MoSi4W (space group P4/mmm, no. 123) by DFT-PBEsol => density of states N(E) averaged over approximately E_F ± 0.4 eV 0.130 states/eV per atom
Ge2PbSi (space group Pmm2, no. 25), P(Si), doped with 12.5% phosphorus by DFT-PBEsol (remark: doubtful) => density of states N(E) averaged over approximately E_F ± 0.4 eV 0.160 states/eV per atom
platinum (space group Fm-3m, no. 225) by optB88-vdW => density of states N(E) averaged over approximately E_F ± 0.4 eV 1.566 states/eV per atom
HfS8Sn2Ti (space group P1, no. 1) by PBE+D3(BJ) => density of states N(E) averaged over approximately E_F ± 0.4 eV 0.149 states/eV per atom
N6NbTa4V (space group P-6, no. 174), at 5 gigapascals by DFT-PBEsol => density of states N(E) averaged over approximately E_F ± 0.4 eV 0.187 states/eV per atom
Hf3ZrC4 (space group Pm-3m) by DFT (LDA) => density of states N(E) averaged over approximately E_F ± 0.4 eV 0.148 states/eV per atom
AlB2-type NbB2 (space group P6/mmm) by DFT-PBEsol (remark: doubtful) => density of states N(E) averaged over approximately E_F ± 0.4 eV 0.321 states/eV per atom
NiAs-type platinum monobismuthide (space group P63/mmc, no. 194), Sn(Bi), doped with 6.25% tin by DFT-PBE => density of states N(E) averaged over approximately E_F ± 0.4 eV 0.498 states/eV per atom
N3NbTa5 (space group Cm, no. 8) by DFT-PBE => density of states N(E) averaged over approximately E_F ± 0.4 eV 0.381 states/eV per atom
ZrTi7N4 (space group Amm2) by r2SCAN+SOC => density of states N(E) averaged over approximately E_F ± 0.4 eV 0.479 states/eV per atom
Bi2FeO6Ru (space group R3, no. 146), Pb(Fe), on 1 of 4 sublattice sites by DFT-PBEsol (remark: not the ground state) => density of states N(E) averaged over approximately E_F ± 0.4 eV 0.584 states/eV per atom, spin polarisation in the vicinity of the Fermi level 6.56 %, total magnetic moment per cell 9.832 μ_B, largest atomic spin magnetic moment 3.368 μ_B
CaGa2 (space group P63/mmc) by r2SCAN+SOC => density of states N(E) averaged over approximately E_F ± 0.4 eV 0.117 states/eV per atom